[r2SCAN+U] pseudolyonsite (copper(II) orthovanadate): thermal-conductivity-weighted median phonon mean free path Λ50 at room temperature (Boltzmann transport, r2SCAN with Hubbard U) = 50.2 nm, 4-phonon to total scattering rate ratio τ_4ph⁻¹/τ_tot⁻¹ for heat-carrying modes (phonon BTE, r2SCAN+U, 300 K) = 10.6 %
[r2SCAN+U] tetragonal MgV4O9 (P4/n, No. 85): thermal-conductivity-weighted median phonon mean free path Λ50 at room temperature (Boltzmann transport, r2SCAN with Hubbard U) = 1.5 nm, 4-phonon to total scattering rate ratio τ_4ph⁻¹/τ_tot⁻¹ for heat-carrying modes (phonon BTE, r2SCAN+U, 300 K) = 19.3 %